{"compound": "Pd3Pt3AlIn intermetallic", "space_group": "No. 12", "method": "HSE06", "conventional cell volume [Å³]": 245.0, "number of formula units Z": 2}
{"compound": "Ca4BiSe2Cl", "space_group": "No. 139", "method": "TPSS", "conventional cell volume [Å³]": 452.3, "number of formula units Z": 2}